Calculated properties

Compound & Symmetry & Functional & Remark & Result \\
\hline
Y7SiSe5 & #63 & r²SCAN & - & electrons per atom (filled shells, Y 4d) 2.1; band centre from the Fermi level (filled shells, Y 4d) -2.97 eV; electrons per atom (filled shells, Si 3p) 3.2; band centre from the Fermi level (filled shells, Si 3p) -2.22 eV; electrons per atom (filled shells, Se 4p) 4.6; band centre from the Fermi level (filled shells, Se 4p) -5.01 eV \\
HgBeSe2 & #33 & r²SCAN & - & band gap's slope at 300 K (by vibrations at a fixed lattice) -0.23 meV/K; band gap's zero point shift (by vibrations at a fixed lattice) -73 meV; band gap's shift at 300 K (by vibrations at a fixed lattice) -118 meV \\
K2NaLaF6 & P4/mcc & HSE06+BSE & doubtful & binding energy of the lowest direct exciton 1.656 eV; energy of the lowest bright exciton 5.109 eV; refractive index at 589 nm with excitons 1.478 \\
MgMnRh2 & #123 & r²SCAN & - & log moment slope with log volume 0.55; hydrostatic bulk modulus 148 GPa \\
NaInBr3 & R3 & r2SCAN+rVV10 & - & energy above hull 40 meV/atom; cohesive energy 2.88 eV/atom; density 4.02 g/cm³ \\
La8CoRhIr2 & #10 & r²SCAN & - & mean Bader charge (La) 1.05 e; mean Bader charge (Co) -1.84 e; mean Bader charge (Rh) -2.07 e; mean Bader charge (Ir) -2.25 e \\
Mo(110)/CdF2(110) (fluorite type) & - & r2SCAN+rVV10 & this method failed a lab check: a work of adhesion's change between two substrates & work of separation 1.79 J/m²; work of adhesion (at most twice the metal's surface energy) 1.79 J/m²; contact angle 118 degrees \\
Sr3Ag7Zn2 & #166 & r²SCAN & - & colour CIELAB (L*) 90; colour CIELAB (a*) -1; colour CIELAB (b*) 3; colour CIELAB (C*) 3 \\